Task: estimate the r²SCAN result for ScO2H [R-3m, #166].
Answer: atomic volume 10.0 Å³/atom

Q: What does HSE06 give for post-perovskite calcium stannate?
A: The unit-cell edge length a is 3.120 Å, the unit-cell edge length b is 10.37 Å, the c-axis length is 7.525 Å, the theoretical density is 5.643 g/cm³, the nearest-neighbor distance averaged over all atoms is 2.120 Å and the average distance from Sn to its 6 nearest neighbors is 2.081 Å.
As measured, CaSnO3 (perovskite type, Pnma) has a density of 5.572 g/cm³ (X-ray cell volume).

Task: estimate the r²SCAN result for the (100) facet of half-Heusler ZnNiSb (top layer a half-occupied layer of Ni, then ZnSb).
Answer: work function Φ 4.33 eV

Task: estimate the r2SCAN+rVV10 result for C8H40N4O16P4 [P21/c, #14].
Answer: effective mass of holes at an angle of 21° to [10−1] 7.2 m₀, effective mass of holes at an angle of 3° to [101] 20 m₀ and hole effective mass along the b axis 27 m₀